First-principles data

When a (110)-oriented MgScVO₄ surface [P4₁22] is calculated with RPBE, the RPBE adsorption energy of N is 0.52 eV.